Nb2RuB2 (P4/mnc); DFT-r2SCAN; ρph(300 K) along the best-conducting direction (r2SCAN, SOC-corrected where applicable): 65.15 μΩ-cm